Computed values

* Ca2Ni4SnGe3 (space group P-4m2): DFT-r2SCAN unit cell volume (10 atoms) 169.4 Å³
* C17H12F4O (space group No. 2): r2SCAN+rVV10 cell volume (Z = 2) 654.8 Å³
* Zn2SiGeN4 (space group No. 7): PET-OMat-S (machine-learned potential) volume of the conventional unit cell 178.3 Å³, number of formula units Z 2
* PdZnAs (space group F-43m): DFT-r2SCAN cell volume 208.9 Å³, number of atoms in the cell 12
* Heusler ErAg2In: DFT-r2SCAN unit cell volume (16 atoms) 327.7 Å³
* HfZn2Sb (space group No. 119): MACE-MPA-0 (machine-learned potential) volume of the unit cell 145.6 Å³, number of formula units Z 2
* FeSi3 (space group No. 47): DFT-r2SCAN unit-cell volume 106.4 Å³, number of atoms in the cell 8, volume per atom 13.30 Å³
* Ba3MgN (space group No. 221): r2SCAN+D3(BJ) unit cell volume (Z = 1) 179.2 Å³